HSE06 predicts that Cd_In in indium gallium aluminum oxide InGaAl₂O₆ (space group No. 148) (site fraction 1/4) has a substitution energy of 3.76 eV. r2SCAN gives the barium manganese bismuth oxide Ba₂Mn₃Bi₂O₂ (space group No. 139) a states at the Fermi level of 0.093 per eV per atom. r2SCAN+rVV10 predicts that BaSe2 (space group I41/amd) has a layer electron affinity of 2.86 eV, a layer thickness between outermost nuclei of 2.40 Å, a layer strain when freed of 0.0 %, a layer spacing in the crystal of 5.07 Å and a shortest contact between layers of 3.44 Å. SevenNet-l3i5 (machine-learned potential) predicts that the rubidium molybdenum sulfide Rb₄MoS₄ (space group No. 215) has a lowest optical phonon at the zone centre (negative if imaginary) of 18.36 cm⁻¹. r2SCAN+rVV10, against HSE06's band edges predicts that Si_Se in Au₂(SeO₃)₂(SeO₄) (space group No. 36) has a defect's donor level, below the conduction-band bottom of 1.83 eV, a defect's acceptor level, above the valence-band top of 2.35 eV, a defect's deepest level, from the nearer band edge of 0.84 eV, a peak of the defect's emission of 1.59 eV and a defect's classical barrier to capture of 2.61 eV. r2SCAN gives Ti2IrO6 (space group P42/mnm) a density of 6.71 g/cm³, an energy above competing phases of 84 meV/atom, a cohesive energy of 6.18 eV/atom and a states at Fermi level of 0.24 per eV per atom. r2SCAN+rVV10 predicts that the silver lead bromide Ag₂Pb₃Br₈ (space group No. 12) has a mean Bader charge (Ag) of 0.48 e, a mean Bader charge (Pb) of 1.20 e and a mean Bader charge (Br) of -0.57 e. r2SCAN+rVV10 gives PbAcO₂I (space group No. 11) a distance to the next valence band of 0.32 eV. PBEsol predicts that KBa2InBr6 (space group R3) has a volume of 40.9 Å³/atom. LDA predicts that the Mn-Co-Sn compound MnCo₂Sn₄ (space group No. 166) has a density of states within about 0.2 eV of the Fermi level of 0.424 states/eV per atom. r2SCAN predicts that ScMgAl2 (space group Cmcm) has a nearest neighbours (Mg–Al) of 2.90 Å and a nearest neighbours (Sc–Al) of 2.93 Å. r2SCAN gives a (021)-oriented surface of hafnium zirconium nitride Hf₃Zr₅N₂ (space group No. 72) a surface energy of 1.57 J/m2.